First-principles data

crystal & space group & system & functional & remark & result & experiment \\
\hline
AgCu2PS4 & No. 31 & - & DFT-r2SCAN & - & band gap pressure coefficient 52.9 meV/GPa; calculated V(dE_g/dV) -4.09 eV; calculated V(∂Eg^dir/∂V) -4.50 eV; bulk modulus B 77.2 GPa & - \\
Ba2PO3N & No. 62 & - & DFT-HSE06 & - & high-frequency dielectric constant ε∞ 3.49; n 1.87; optical birefringence 0.013; normal-incidence reflectance below the band gap 0.091; electronic contribution to the polarizability 12.1 Å³ per formula unit & - \\
a-Al2O3 with a Sb3Al overlayer & - & - & DFT-r2SCAN & a learned potential made the glass & work function Φ of the detached electrode 4.350 eV; work per unit area to separate the interface without relaxation 0.977 J/m² & - \\
Al0.75Ga0.25N/In0.125Ga0.875N on GaN(0001) & - & - & HSE06 with spin–orbit coupling & this method failed a lab check: barrier for holes & barrier height for holes going from Al0.75Ga0.25N to In0.125Ga0.875N -0.554 eV & - \\
GeTa3(PO4)6 & No. 146 & - & PBEsol+U & - & elastic stiffness constant C11 143 GPa; elastic stiffness constant C12 26.2 GPa; elastic stiffness constant C13 48.7 GPa; elastic stiffness constant C33 71.2 GPa; elastic stiffness constant C44 56.8 GPa; elastic stiffness constant C14 -9.3 GPa & - \\
Ca4LaO(BO3)3 (lanthanum calcium oxyborate) & No. 8 & - & DFT-r2SCAN & - & elastic stiffness constant C46 6.6 GPa & - \\
Nb2Ir2GaSb & No. 122 & - & PBEsol+DMFT & - & calculated band gap 0.36 eV & - \\
thortveitite-type cadmium pyroarsenate & - & - & DFT-r2SCAN & - & bulk modulus B 105 GPa & - \\
Na2TlIn6 & No. 166 & - & DFT-r2SCAN & - & In 5p orbital occupancy per atom 2.0; indium 5p band centre (filled states only, Fermi level at zero) -2.78 eV & - \\
CeAg3Br2Cl6 & No. 12 & - & r²SCAN+rVV10 & - & imaginary dielectric function ε2 (interband only) at 0.5 eV 2.6; imaginary dielectric function ε2 (interband only) at 0.75 eV 5.6; imaginary dielectric function ε2 (interband only) at 1 eV 4.5; imaginary dielectric function ε2 (interband only) at 1.25 eV 3.9; imaginary dielectric function ε2 (interband only) at 1.5 eV 2.8; imaginary dielectric function ε2 (interband only) at 2 eV 1.9 & - \\
CaYCu3 & No. 63 & - & DFT-r2SCAN & - & density of states at the Fermi level 0.63 per eV per atom & - \\
CdIn2GeN4 & No. 121 & - & DFT-r2SCAN & - & theoretical density 6.826 g/cm3; average nearest-neighbour interatomic distance 1.992 Å; lattice parameter a 4.970 Å; c-axis lattice parameter 9.273 Å; average Cd-site bond length (4 nearest neighbors) 2.277 Å & - \\
I-42d MgGeAs2(001) on I-42d ZnSnAs2(100) & - & - & r²SCAN+rVV10 & not checked against measurements & barrier height for holes going from MgGeAs2 to ZnSnAs2 -0.26 eV; barrier height for electrons going from ZnSnAs2 to MgGeAs2 0.68 eV & - \\
BaSrAg2Zn2 & No. 164 & - & DFT-r2SCAN & - & shear modulus 9.2 GPa; Young's modulus of elasticity 25.5 GPa; Poisson's ratio ν 0.39; theoretical density 5.77 g/cm3; bulk modulus B 34.7 GPa; Ranganathan–Ostoja-Starzewski anisotropy index 0.29 & - \\
SrNiZnGa & No. 160 & - & DFT-r2SCAN & - & lowest zone-center optical phonon frequency (negative if imaginary) 72.51 cm-1 & - \\
Nb2WAlC2 & No. 156 & neutral Nb vacancy (site 4 of 4), 48-site supercell, all Δμ = 0 relative to the elemental phases & vdW-DF-C09 & doubtful: it includes the strain energy of another functional's geometry & defect formation enthalpy ΔHf 4.78 eV & - \\
CaMg14Sn & Amm2 & - & DFT-r2SCAN & - & avg. Bader vol. (Ca) 15.4 Å³; avg. Bader vol. (Mg) 21.5 Å³; avg. Bader vol. (Sn) 51.5 Å³ & - \\
amorphous Ge5Sb26Te69 & - & - & r²SCAN+rVV10 & a learned potential made the glass & vibrational specific heat (harmonic, T = 100 K) 0.172 J g⁻¹ K⁻¹; vibrational specific heat (harmonic, T = 150 K) 0.187 J g⁻¹ K⁻¹; vibrational specific heat (harmonic, T = 200 K) 0.193 J g⁻¹ K⁻¹; vibrational specific heat (harmonic, T = 250 K) 0.196 J g⁻¹ K⁻¹; vibrational specific heat (harmonic, T = 300 K) 0.198 J g⁻¹ K⁻¹; vibrational specific heat (harmonic, T = 400 K) 0.200 J g⁻¹ K⁻¹ & - \\
Sr7H12Br2 & No. 174 & - & r²SCAN with spin–orbit coupling & - & valence-band spin splitting 0.00 meV; magnitude of the conduction-band spin splitting 17 meV & - \\
Ni9S8 & No. 225 & - & DFT-r2SCAN & - & shear modulus 39.4 GPa; Young's modulus of elasticity 105 GPa; Poisson's ratio ν 0.33; theoretical density 5.20 g/cm3; bulk modulus B 103 GPa; Ranganathan–Ostoja-Starzewski anisotropy index 0.02 & Ni9S8 (godlevskite, C222): density 5.273 g/cm³ (calculated from X-ray cell) \\
KAg2GaF6 & P21/c & - & DFT-HSE06 & - & calculated band gap 3.99 eV & - \\
Y2CuGa12 & No. 125 & - & DFT-r2SCAN & - & calculated band gap 0.00 eV & - \\
CuPdSe & C2/m & - & DFT-r2SCAN & - & V/N 16.6 Å³ per atom & - \\
Sc6AuP2Se3 & No. 12 & - & DFT-r2SCAN & - & lightness (L*) 60; redness (a*) 7; b* (CIELAB color) -2; C* 7 & - \\